According to r2SCAN+U+rVV10, TlFeBr$_3$ (space group Pnma, no. 62) has a density of 6.03 g/cm³ and an energy above competing phases of -22 meV/atom.
According to r2SCAN+rVV10, CuNb$_2$Se$_4$ (space group P3m1, no. 156) has a density of 6.61 g/cm³, an energy above competing phases of 34 meV/atom, a cohesive energy of 4.92 eV/atom and a states at Fermi level of 0.42 per eV per atom.
According to r²SCAN, Ca2EuPd4As4 (space group Pmmm) has a density of 7.11 g/cm³, an energy above competing phases of 2 meV/atom, a cohesive energy of 4.10 eV/atom and a states at Fermi level of 0.44 per eV per atom.
According to r²SCAN, Na$_2$TlPb (space group Fm$\bar{3}$m, no. 225) has a density of 6.99 g/cm³, an energy above competing phases of 48 meV/atom, a cohesive energy of 1.93 eV/atom and a states at Fermi level of 0.58 per eV per atom.